Computed values

Crystal; Symmetry; Method; Result
Hg3S2I2; Imma; r²SCAN+rVV10; "average Bader charge of Hg 0.56 e; average Bader charge of S -0.41 e; average Bader charge of I -0.44 e"
monoclinic Sr2Mn3O8; C2/m; r²SCAN+U; "average Bader charge of Sr 1.64 e; average Bader charge of Mn 1.99 e; average Bader charge of O -1.16 e"
YCu4; I4/mmm; r²SCAN; "average Bader charge of Y 1.70 e; average Bader charge of Cu -0.42 e"
tetragonal YPd14Sb; P4/mmm; r²SCAN; "average Bader charge of Y 1.72 e; average Bader charge of Pd -0.17 e; average Bader charge of Sb 0.66 e"
triclinic MgV2O4; P1; r²SCAN+U; "average Bader charge of Mg 1.75 e; average Bader charge of V 1.92 e; average Bader charge of O -1.40 e"
tetragonal Tl2NbCl6; I4/mmm; r²SCAN+rVV10; "average Bader charge of Tl 0.80 e; average Bader charge of Nb 2.19 e; average Bader charge of Cl -0.63 e"
cubic V6GeSb; Pm-3; r²SCAN; "average Bader charge of V 0.46 e; average Bader charge of Ge -1.31 e; average Bader charge of Sb -1.42 e"
rhombohedral Sc4Ir2Pt; R-3m; r²SCAN; "average Bader charge of Sc 1.57 e; average Bader charge of Ir -2.34 e; average Bader charge of Pt -1.61 e"
rhombohedral Rb6(AsF6)F6; R-3; r²SCAN; "average Bader charge of Rb 0.91 e; average Bader charge of As 3.27 e; average Bader charge of F -0.73 e"
hexagonal ScRh6Sn4; P-6m2; r²SCAN; "average Bader charge of Sc 1.65 e; average Bader charge of Rh -0.63 e; average Bader charge of Sn 0.53 e"
Ti3TaNb4; Immm; r²SCAN; "average Bader charge of Ti 0.81 e; average Bader charge of Ta -0.98 e; average Bader charge of Nb -0.36 e"
monoclinic zirconium tritelluride; P21/m; r²SCAN+rVV10; "average Bader charge of Zr 1.71 e; average Bader charge of Te -0.57 e"
cubic Rb4CaPu3O12; Im-3m; r²SCAN+U; "average Bader charge of Rb 0.85 e; average Bader charge of Ca 1.64 e; average Bader charge of Pu 2.68 e; average Bader charge of O -1.09 e"
orthorhombic Ca3Al2As4; Pnnm; r²SCAN; "average Bader charge of Ca 1.44 e; average Bader charge of Al 2.00 e; average Bader charge of As -2.08 e"
tetragonal Li2Sr3; P42/mnm; r²SCAN; average Bader charge of Sr 0.65 e
orthorhombic AcTiAsO2; Cmcm; r²SCAN; "average Bader charge of Ac 2.20 e; average Bader charge of Ti 1.87 e; average Bader charge of As -1.38 e; average Bader charge of O -1.35 e"